DFT results

BaAu5 in F-43m | HSE12s | volume of the conventional unit cell (24 atoms): 520.8 Å³ | volume per atom: 21.70 Å³
NaLiTe in P63mc | r2SCAN+rVV10 | volume of the conventional unit cell: 142.2 Å³ | number of formula units Z: 2
Al4GaN5 in I-4m2 | OFR2 | volume of the conventional unit cell: 213.4 Å³ | number of atoms in the cell: 20
PrCdTl in P63/mmc | r2SCAN | volume of the conventional unit cell: 164.0 Å³ | number of formula units Z: 2
K2CoO3 in C2/m | r2SCAN+U | volume of the conventional unit cell (24 atoms): 408.7 Å³
MoCu4 in I4/m | vdW-DF2 | volume of the conventional unit cell: 140.0 Å³ | number of formula units Z: 2
spinel manganese orthotitanate in Fd-3m | r2SCAN+U | volume of the conventional unit cell (Z = 8): 649.6 Å³
LiY2RuO6 in P21/c | PBEsol (remark: not the ground state) | volume of the conventional unit cell: 221.1 Å³ | number of atoms in the cell: 20
hexagonal Ni3Sn | r2SCAN | volume of the conventional unit cell (8 atoms): 100.2 Å³
VPt4Ge3 in I4/mmm | PET-OMat-S (machine-learned potential) | volume of the conventional unit cell: 255.2 Å³ | number of formula units Z: 2
Mg3NiTi4N8 in R-3m | r2SCAN | volume of the conventional unit cell (hexagonal axes, 48 atoms): 462.7 Å³
Ga7P4As2Sb in R3m | r2SCAN | volume of the conventional unit cell (hexagonal axes): 927.9 Å³ | number of atoms in the cell: 42